Formula & System & Theory & Remark & Energy at the Si site in bulk Er$_3$Si$_5$ relative to the main interface site [eV] \\
\hline
In substituting for Si at the Er$_3$Si$_5$(0001)/Si(111) interface & sheet concentration of 1.3×10¹⁴ atoms/cm² & DFT (r2SCAN) & an idealized interface; this method failed its lab check & -0.07 \\